Calculated properties

* RbAuO (space group I4/mmm): r²SCAN formation energy relative to the convex hull 0.0 meV/atom, E_coh 3.27 eV atom⁻¹, density 6.86 g cm⁻³, formation energy with SOC -0.930 eV atom⁻¹
* Bi14O20(SO4) (space group Cm, monoclinic): r²SCAN + spin-orbit coupling r2SCAN band gap with spin-orbit coupling 2.89 eV
* Li2RhBi (space group F-43m), (331) surface: r²SCAN+rVV10 surface formation energy 0.93 J/m2
* YTaIr2Al (space group I-4m2, tetragonal): r²SCAN bare intraband plasma frequency ħω_p 3.42 eV, smallest principal value of unscreened ħω_p 2.86 eV, energy of the lowest plasmon mode 15.95 eV, solar absorptance of an opaque sample 46 %, T_lum (film thickness 10 nm) 28 %, width of the photon-energy range with hyperbolic dispersion 0.00 eV
* tetragonal Mn2B (space group I4/mcm, tetragonal), Mn 2p, reference: ferromagnetic MnP, in space group 62: r²SCAN core-level binding energy referenced to the Fermi level 638.68 eV, core-level shift -0.02 eV, initial-state core-level shift -0.07 eV, core-hole screening contribution to the binding energy shift 0.05 eV
* amorphous nickel-tungsten-boron alloy (50 at.% Ni, 38 at.% W and 12 at.% B): r²SCAN (remark: a learned potential made the glass; this method failed its lab check) κ_total(600 K) 10.8 W m-1 K-1
* Nb4W2Mo3 (space group P-3m1, trigonal), biaxially strained by -1% in the (0001) plane: GGA-PBEsol strain energy 3.492 meV/atom, mean in-plane stress σ_∥ (positive = tensile) -3.185 GPa
* WTeSe (space group P-3m1): AMSET without the carriers' screening of phonons (r²SCAN's bands fitted to HSE06's, with spin-orbit coupling) μ_n at 900 K from AMSET 80 cm²/(V s), (S²σ)_max (n-type, T = 900 K, AMSET) 84.4 μW/(cm K²), AMSET-predicted Seebeck coefficient α at 900 K for 10¹⁹ cm⁻³ electron doping -539 μV/K, maximum figure of merit zT under electron doping at 900 K using an assumed lattice thermal conductivity 3.16, μ_e (AMSET, 900 K, second-best axis) 90 cm²/(V s), inverse electron lifetime due to polar phonons in the impurity-free crystal at 900 K 16.6 per ps
* SrMgAuGa (space group R3m, rhombohedral): r²SCAN+SOC (remark: doubtful) Fermi-surface average of v_F 5.101 10⁵ m/s
* KZnInP2 (space group C2/m): r²SCAN+rVV10 m*_DOS (electrons) 0.82 m0, electron effective density of states (Nc) at 300 K 1.9e+19 per cm³, energy offset of the second conduction band from the first 0.26 eV, hole eff. mass 0.64 m0, m_h* (DOS) 1.9 m0, valence band effective density of states N_v at 300 K 6.5e+19 per cm³
* tetragonal zircon BiVO4: HSE computed band gap 3.87 eV
* Cu2Te (space group Cmcm), +2% biaxial strain in the (010) plane, other dimensions held: mBEEF DOS within ~0.2 eV of E_F 0.409 states/eV per atom
* LaRu2GeN (space group Cmcm, orthorhombic): r²SCAN energy below which phonons contribute half of the electrical resistivity at 77 K 15 meV
* zinc-blende BAs, He diffusing interstitially, net charge 0: CCSD(T) embedded in RPA+ (remark: The region's orbitals weren't clearly set apart from the rest in both structures, so the two regions may not be alike; this method missed its lab check) energy barrier for migration in three dimensions 1.29 eV
* LaAg2GeSi (space group I4mm, tetragonal): r²SCAN density 7.438 g cm⁻³, average nearest-neighbor distance ⟨d_NN⟩ 2.649 Å, a 4.336 Å, lattice parameter c 10.81 Å, average distance from the Ag site to its 4 nearest neighbors 2.641 Å
* TlMnBr2F (space group P4/mmm, tetragonal): r²SCAN+U+rVV10 absolute local spin moment on Mn including SOC 4.06 μ_B
* scheelite-type SmAsO4, electrons as charge carriers: HSE max. power factor/τ (Seebeck magnitude ≥ 100 μV/K, T = 300 K) 20 ×10¹⁰ W/(m K² s)
* ScAlTe3 (space group Ama2, orthorhombic): r²SCAN+rVV10 shifted to the HSE06 gap n_a(589 nm) 3.58, real part of the refractive index for E ∥ b at 589 nm 3.09, refractive index at 589 nm for light polarized along c 3.55
* Al2Se3 (space group I41md, tetragonal): r²SCAN+rVV10 G 18.4 GPa, tensile modulus 45.7 GPa, ν 0.24, density 3.55 g cm⁻³, hydrostatic bulk modulus 29.0 GPa, A_U 1.4 [observed: Al2Se3 (defect wurtzite, P63mc): density 3.91 g/cm³]
* MgHf2Zn6 (space group P6/mmm, hexagonal): r²SCAN width of the photon-energy range with hyperbolic dispersion 0.00 eV, average interband contribution to Im(ε) in the 800–2500 nm range 37
* Sr2GaSnN (space group P21/m, monoclinic): r²SCAN+rVV10 Fermi-level DOS projected onto Sr 4d orbitals (per eV per Sr atom) 0.058, Fermi-level DOS projected onto Ga 4s orbitals (per eV per Ga atom) 0.003, Fermi-level DOS projected onto Ga 4p orbitals (per eV per Ga atom) 0.085, Fermi-level DOS projected onto Sn 5s orbitals (per eV per Sn atom) 0.00, Fermi-level DOS projected onto Sn 5p orbitals (per eV per Sn atom) 0.036, Fermi-level DOS projected onto N 2p orbitals (per eV per N atom) 0.025
* V3Ru3Si2 (space group R3m): r²SCAN + spin-orbit coupling MAE per unit volume 0.097 MJ/m³, magnetic anisotropy energy (MAE) 0.062 meV per magnetic atom, magnetic polarization J (spin only) 0.12 T
* a-Al2O3/PtTa interface: r²SCAN (remark: a learned potential made the glass; this method failed a lab check: effective work function on HfO₂) effective gate work function φ_m,eff 4.303 eV
* FrCrF4 (space group P-62m, hexagonal): r²SCAN+U shifted to the HSE06 gap threshold energy for direct absorption of 1 per micrometer 6.24 eV, computed optical absorption onset relative to E_g 1.21 eV, threshold energy for direct absorption of 10 per micrometer 6.88 eV, α_direct at λ = 589 nm 0.00 per μm, limiting efficiency of a 0.5-micrometre-thick solar cell based on the direct absorption spectrum 0.0 %